Calculated properties

| formula | symmetry | system | functional | remark | result |
|---|---|---|---|---|---|
| Bi4As3 | R-3m | - | r²SCAN+rVV10 | - | states at the Fermi level 0.48 per eV per atom |
| Ba$_{6}$SeS$_{5}$ | #12 | - | r²SCAN+rVV10 | - | elastic constant (C44) 35.1 GPa; elastic constant (C55) 35.1 GPa; elastic constant (C66) 26.6 GPa; elastic constant (C15) -12.1 GPa; elastic constant (C25) 12.0 GPa; elastic constant (C35) 0.0 GPa |
| Zn$_{3}$AsI$_{3}$ | #25 | (122) face | r²SCAN+rVV10 | - | surface energy 0.38 J/m² |
| Sc$_{3}$Au$_{2}$Sn$_{3}$ | #189 | - | r2SCAN meta-GGA | - | mean Bader basin volume (Sc) 11.7 Å³; mean Bader basin volume (Au) 26.6 Å³; mean Bader basin volume (Sn) 27.5 Å³ |
| Na$_{2}$AgP$_{2}$O$_{7}$ | #15 | - | r2SCAN meta-GGA | - | volume 13.4 Å³ per atom |
| TaMo3Se6Te2 | Cm | - | rVV10 | - | density of states within about 0.4 eV of the Fermi level 0.415 states/eV per atom |
| Hf$_{2}$CuSb$_{3}$ | #115 | (100) face, outermost layer a half layer of HfSb$_{2}$, subsurface HfCuSb | r2SCAN meta-GGA | - | outer atoms move out from slab middle (Hf) -1.15 Å |
| K$_{2}$PuO$_{4}$ | #139 | - | HSE06 hybrid DFT | - | theoretical band gap 2.52 eV |
| ScMn$_{6}$Ge$_{6}$ | #191 | - | r2SCAN meta-GGA | - | bulk modulus 139 GPa |
| chalcopyrite MgSnAs$_{2}$ | - | - | r²SCAN+rVV10 | - | field gradient Vzz (As) -21.0 ×10²¹ V/m²; field gradient's asymmetry (As) 0.68; quadrupole coupling size (As) 158 MHz; highest NQR line (As) 84.8 MHz |
| orthorhombic arsenic pentoxide | - | - | GW (G0W0@r²SCAN) | - | theoretical band gap 4.71 eV |
| Sr$_{2}$AuIn$_{3}$ | #8 | - | r2SCAN meta-GGA | metallic, and in good metals electrons carry most of the heat | electronic thermal conductivity by Wiedemann Franz at 300 K 16 W/(m K); bulk over shear modulus 1.86; longitudinal sound speed 3.36 km/s; transverse sound speed 1.88 km/s; mean sound speed 2.09 km/s; Debye temperature 205 K; minimum lattice thermal conductivity 0.43 W/(m K) |
| ordered ZnSnS$_{1.5}$Se$_{0.5}$ | #8 | - | DFT (PBEsol) | - | volume 22.1 Å³ per atom |
| VCo$_{2}$Zn | #123 | under +1.5% shear between [110] and [001] | PET-OMat-S (machine-learned potential) | - | lowest optical phonon at the zone centre (negative if imaginary) 168.3 cm⁻¹ |
| Ti$_{3}$Ni$_{4}$Bi$_{4}$ | #121 | - | r2SCAN meta-GGA | - | rms displacement along one axis at 0 K (Ti) 0.042 Å; rms displacement along one axis at 0 K (Ni) 0.041 Å; rms displacement along one axis at 0 K (Bi) 0.030 Å |
| Cs$_{2}$Mg$_{2}$Te$_{3}$ | #12 | - | HSE06 hybrid DFT | - | theoretical least direct gap 2.59 eV |
| ordered Cs$_{1.5}$K$_{0.5}$AgH$_{3}$ | #164 | - | HSE06 hybrid DFT | - | theoretical band gap 3.09 eV |
| TiMoS$_{3}$Se | #156 | - | HSE06+D3(BJ) | - | density of states within about 0.2 eV of the Fermi level 0.180 states/eV per atom; shear modulus (Hill average) 38.62 GPa; Young's modulus (Hill average) 96.28 GPa; elastic constant C11 206.3 GPa; elastic constant C12 60.40 GPa; elastic constant C13 13.10 GPa |
| MnPF | #2 | at a temperature of 300 K | r2SCAN meta-GGA | - | median free path (heat carriers) 31 nm; median speed (heat carriers) 2.7 km/s; median lifetime (heat carriers) 10 ps |
| Ag5Sb | C2/m | - | r2SCAN meta-GGA | - | states at the Fermi level per eV per atom of its element (Ag 4d) 0.043; states at the Fermi level per eV per atom of its element (Sb 5s) 0.12; states at the Fermi level per eV per atom of its element (Sb 5p) 0.48 |
| Rb$_{2}$OsCl$_{5}$F | #107 | - | r²SCAN+rVV10 | - | field gradient Vzz (Rb) -1.49 ×10²¹ V/m²; field gradient's asymmetry (Rb) 0.79; quadrupole coupling size (Rb) 4.83 MHz; highest NQR line (Rb) 2.65 MHz; field gradient Vzz (F) 12.4 ×10²¹ V/m²; field gradient's asymmetry (F) 0.00 |
| KAu2PSe4 | I222 | at 4.5 GPa | BEEF-vdW | - | volume 25.2 Å³ per atom |
| ordered Sn$_{0.75}$Ge$_{0.25}$O$_{2}$ | #71 | at the lattice parameters of V$_{3}$GeO$_{8}$ | HSE06 hybrid DFT | - | theoretical band gap 4.98 eV |
| amorphous In56Sn37Ge7 oxide | - | - | r²SCAN+rVV10 | a learned potential made the glass | Cahill-Pohl minimum thermal conductivity at 300 K 0.90 W/(m K); Cahill-Pohl minimum thermal conductivity at high temperature 1.0 W/(m K); longitudinal speed of sound 4.95 km/s; transverse speed of sound 2.51 km/s |